We ran r2SCAN + spin-orbit coupling on Ni15Zn4Ge (space group P4/mmm) and found that its magnetic anisotropy constant is 0.055 MJ/m³, its magnetic anisotropy energy is 0.0051 meV per magnetic atom, its magnetic anisotropy field is 0.42 T, its magnetic hardness parameter is 0.79, its bound on the energy product is 22 kJ/m³ and its spin magnetisation is 0.34 T.

When WCr22C6 (space group Fm-3m) is calculated with r2SCAN + spin-orbit coupling, the magnetic anisotropy constant is 1.05 MJ/m³ and the magnetic anisotropy energy is 0.092 meV per magnetic atom.

When Mn3V3Se8 (space group R-3m) is calculated with r2SCAN + spin-orbit coupling, the magnetic anisotropy constant is 0.36 MJ/m³, the magnetic anisotropy energy is 0.11 meV per magnetic atom, the magnetic anisotropy field is 1.2 T, the magnetic hardness parameter is 0.89, the bound on the energy product is 115 kJ/m³ and the spin magnetisation is 0.76 T.

We ran r2SCAN + spin-orbit coupling on RaMnN2 (space group Cmce) and found that its magnetic anisotropy constant is 0.15 MJ/m³.

We ran r2SCAN + spin-orbit coupling on Pt2MnSi (space group Cmcm) and found that its magnetic anisotropy constant is 3.03 MJ/m³, its magnetic anisotropy field is 9.3 T, its magnetic hardness parameter is 2.38, its bound on the energy product is 134 kJ/m³ and its spin magnetisation is 0.82 T.

We ran r2SCAN + spin-orbit coupling on MnPF (space group P-1) and found that its magnetic anisotropy constant is 0.30 MJ/m³ and its magnetic anisotropy energy is 0.091 meV per magnetic atom.

We ran r2SCAN + spin-orbit coupling on Li4RuIrO6 (space group C2) and found that its magnetic anisotropy constant is 0.40 MJ/m³ and its magnetic anisotropy energy is 0.27 meV per magnetic atom.

We ran r2SCAN + spin-orbit coupling on Hf3Fe7Co2 (space group R-3m) and found that its magnetic anisotropy constant is 1.55 MJ/m³, its magnetic hardness parameter is 1.16, its bound on the energy product is 289 kJ/m³ and its spin magnetisation is 1.20 T.

When La12Co6Sb (space group Im-3) is calculated with r2SCAN + spin-orbit coupling, the magnetic anisotropy constant is 0.086 MJ/m³ and the magnetic anisotropy energy is 0.047 meV per magnetic atom.

When Fe4Ir2GaSi (space group P-4m2) is calculated with r2SCAN + spin-orbit coupling, the magnetic anisotropy constant is 1.31 MJ/m³, the magnetic anisotropy energy is 0.21 meV per magnetic atom, the magnetic anisotropy field is 2.6 T, the magnetic hardness parameter is 1.01, the bound on the energy product is 321 kJ/m³ and the spin magnetisation is 1.27 T.

We ran r2SCAN + spin-orbit coupling on MgTcBr6 (space group P-31m) and found that its magnetic anisotropy constant is 0.065 MJ/m³ and its magnetic anisotropy energy is 0.095 meV per magnetic atom.

We ran r2SCAN + spin-orbit coupling on Fe5RhIr2 (space group I4/mmm) and found that its magnetic anisotropy constant is -5.49 MJ/m³, its magnetic anisotropy energy is -0.72 meV per magnetic atom and its spin magnetisation is 2.06 T.